First-principles data

ZrHfSi in No. 69 by r²SCAN → average net Bader charge per Hf atom 0.72 e, average net Bader charge per Zr atom 0.95 e, average net Bader charge per Si atom -1.66 e
AlLiC in No. 216 by PBEsol on HSE06 bands with spin–orbit coupling → electron mobility (directional average, 300 K) 983.0 cm²/(V s), 300 K hole mobility μp, avg. over crystal directions 129.0 cm²/(V s)
Al5ReMn2 in No. 38 by PBEsol → magnetic moment per atom 0.60 μB per atom
Mg2Co3CrS8 in R-3m by r2SCAN with spin–orbit coupling → anisotropy constant K -0.014 MJ/m³, magneto-crystalline anisotropy energy E_MCA -0.021 meV per magnetic atom
SrCaAuSi3 in Fmmm by r²SCAN → real part of the relative permittivity at 633 nm 15, imaginary part of the dielectric constant at a wavelength of 633 nm 13
VK2Br6 in No. 12 by r2SCAN+U+rVV10 → Curie–Weiss temperature 2.3 K
SiOCl2 in P-1 by r2SCAN+rVV10 → energy above the convex hull 38 meV per atom, atomisation energy per atom 4.62 eV per atom, calculated density 2.08 g/cm³
Rb2B4O7 in No. 2 by r²SCAN → average atomic basin volume of rubidium from Bader analysis 25.9 Å^3, average atomic basin volume of boron from Bader analysis 1.4 Å^3, average atomic basin volume of oxygen from Bader analysis 15.2 Å^3
In5PtCa in No. 123 by r²SCAN → a-axis lattice constant 4.703 Å, c 7.515 Å
PdAgCsF6 in No. 149 by r²SCAN → energy above the convex hull 39 meV per atom, atomisation energy per atom 3.29 eV per atom, calculated density 4.09 g/cm³
Ca2SrTe3 in No. 71, Te self-interstitial (Te(i)), in the growth limit that most favours this defect by r2SCAN+rVV10 with HSE06 band edges → defect formation energy E^f for a mid-gap Fermi level 1.98 eV
Na6ZnBr8 in Fm-3m by r2SCAN+rVV10 → average atomic basin volume of sodium from Bader analysis 9.4 Å^3, average atomic basin volume of zinc from Bader analysis 11.9 Å^3, average atomic basin volume of bromine from Bader analysis 40.4 Å^3
PtY5Te4 in No. 139 by r2SCAN+rVV10 → Y 4d orbital occupancy per atom 2.1, occupied Y 4d band center relative to the Fermi level -3.00 eV, Pt 5d orbital occupancy per atom 9.0, occupied Pt 5d band center relative to the Fermi level -3.66 eV, Te 5s orbital occupancy per atom 1.6, occupied Te 5s band center relative to the Fermi level -12.53 eV
GaCu2NiSc4 in No. 166 by PET-OMat-S (machine-learned potential) (remark: without LO-TO splitting) → ω_max(Γ) 240 cm⁻¹
TlPuO5C in No. 194 by r2SCAN+U → magnetic moment per atom 0.00 μB per atom
SnZr in No. 63 by r²SCAN → volume 23.1 Å^3/atom